## NbMo₄ in C2/m, #12
RPA@r2SCAN results
E_f: -0.06 eV/atom

## SrCaY₄S₈ in R3m, #160
r2SCAN+rVV10 results
magnitude of C_Q(Ca): 0.339 MHz
highest zero-field quadrupole resonance frequency of the Ca nuclei: 0.073 MHz

## ScZnVO₄ in Imma, #74
HSE06 results
largest on-site spin moment: 1.838 μ_B

## K2Ce(PO4)2 in I41/amd
optB86b-vdW results
E_f: -2.69 eV/atom

## ScZrPdPt in F-43m, #216
r2SCAN results
L* (CIELAB colour): 76
a* value: 6
yellowness (b*): 34
metric chroma C*_ab: 35

## YMn₃Al₂Ga₂O₁₂ in C2/m, #12
PBEsol results
remark: not the ground state
G_H: 115.8 GPa
Hill-averaged Young's modulus: 295.2 GPa
highest Γ-point phonon frequency of the simulation cell: 668.6 cm⁻¹
largest on-site spin moment: 3.332 μ_B
mixing enthalpy with respect to Im-3 YMn₃Al₄O₁₂ and Im-3 YMn₃Ga₄O₁₂: 3.715 meV per atom
ν_VRH: 0.275

## TaNb₂MoCo₈ in P3m1, #156
HISS results
remark: doubtful: the cell isn't fully relaxed
N(E) within ~0.4 eV of E_F: 0.516 states/eV per atom
spin polarization ratio near the Fermi energy: -15.27 %
largest on-site spin moment: 2.153 μ_B

## Mg₂TaAl₅ in I4/mmm, #139
r2SCAN results
E_f: -0.10 eV/atom

## Ag₃Sc₃TiS₈ in R-3m, #166
r2SCAN + SOC results
remark: The undoped crystal's own electrons and holes change the coefficient by 10 μV/K or more up to 10¹⁹ per cm³ at 900 K, and the second set's often at heavier doping and lower temperature too. Those values hang on the gap, and on giving electrons and holes the same relaxation time. r2SCAN usually makes a gap too narrow. HSE06 gives these bands a gap of 1.61 eV
intrinsic electrical conductivity divided by the relaxation time at 600 K: 0.0036 ×10¹⁸ per Ω m s
intrinsic electrical conductivity divided by the relaxation time at 900 K: 0.12 ×10¹⁸ per Ω m s

## CsZnGaF₆ in Imma, #74
r2SCAN0 results
calculated smallest direct band-gap energy E_g,dir: 7.85 eV
crystallographic density D_x: 4.69 g cm⁻³
E_hull (compound itself excluded from the hull): -31 meV per atom

## ordered Hf₀.₅Zr₀.₅O₂ in Pc, #7, tantalum-yttrium pair (Ta_Hf–Y_Zr), ordered arrangement of the alloy atoms
HSE06 results
net spin moment at charge +1: 1 μ_B
net spin moment at charge 0: 0 μ_B
net spin moment at charge -1: 1 μ_B

## HfPtS₃Te in P3m1, #156, +1.5% [0001] uniaxial strain
rev-vdW-DF2 results
median optical transition energy: 2.624 eV
strain energy E_s: 0.332 meV per atom
axial stress under uniaxial loading (tensile positive): 0.416 GPa